DFT results

The (221) surface of Rb2Mn3O4 in C2/c was studied in r2SCAN meta-GGA, where its surface energy per unit area equals 0.5 J/m^2.
Within r²SCAN+rVV10, GaMg2AgTe4 in I-42m is found to have a maximum gallium nuclear quadrupole resonance (NQR) frequency of 0.231 MHz, a main component V_zz of the EFG tensor at Te of 27.7 ×10²¹ V/m² and a Te-site field-gradient asymmetry parameter of 0.06.
AlCu2Y in R-3m was studied in PBEsol+SOC, where its calculated band gap E_g equals 0.0 eV.
Al3AuSc2 in Pmm2 was studied in GAM, where its electronic density of states near the Fermi level (within about 0.2 eV) equals 0.581 states/eV per atom.
Within r2SCAN meta-GGA, SrC2 in C2/m is found to have an E_f of -0.2 eV per atom. Experimentally, SrC2 (tetragonal, I4/mmm) has a formation enthalpy of -84.5 kJ/mol (298 K).
sodium (110) [Im-3m] deposited on zirconium monotelluride (10-10) [P-6m2] was studied in r²SCAN+rVV10, where its interfacial work of separation equals 0.710 J/m^2, its shortest nearest-neighbour distance across the interface equals 3.04 angstrom and its work function of Na minus that of ZrTe equals -1.64 eV.
Within r²SCAN+U, Fe2Mg3O5 in P-1 is found to have an effective mass of electrons at an angle of 14° to [01−1] of 0.38 mₑ, an effective mass of electrons at an angle of 28° to [1−1−1] of 0.40 mₑ and an effective mass of electrons at an angle of 13° to [110] of 0.44 mₑ.
Al2Zn2O5 in Ima2 was studied in DFT (PBEsol), where its electron effective mass equals 0.31 mₑ.
As on Si's site next to a vacancy of C in 4H-SiC in P63mc was studied in r2SCAN meta-GGA (remark: at or just beyond a band edge in HSE06), where its (−1/−2) defect level above the top of the valence band equals 2.50 eV.
Within r2SCAN meta-GGA, YSc3Ni4 in R-3m is found to have an imaginary part of the interband dielectric function at 3 eV of 11 and an imaginary part of the interband dielectric function at 5 eV of 8.9.
a (1 1 0)-oriented Al5Ni surface in P4/mmm (film 5.9 angstroms in thickness) was studied in HISS (remark: doubtful), where its electronic density of states near the Fermi level (within about 0.2 eV) equals 0.325 states/eV per atom.
Within r²SCAN with HSE06 band edges, sulfur on the aluminum site (SAl) in Al2Ag2TeS3 in C2 (optimal growth conditions for forming the defect) is found to have a defect formation energy E^f for a mid-gap Fermi level of 3.55 eV.